Computed values

PET-MAD, harmonic, on a structure that the potential relaxed and DFT didn't run on InGa₃O₆ in No. 15 finished: wavenumber of the lowest-lying q = 0 optical phonon computed with an ML potential (negative for an unstable mode) = 84 cm-1, ω_max(Γ) (MLIP, no LO-TO splitting) = 742 cm-1, lowest phonon frequency at cell-doubling wavevectors from a machine-learning potential (negative if imaginary) = 60 cm-1, largest imaginary phonon frequency from a machine-learning potential (given as negative, 0 if none) = 0 cm-1, highest phonon wavenumber calculated with a machine-learning force field = 768 cm-1, average phonon frequency from a machine-learning interatomic potential = 374 cm-1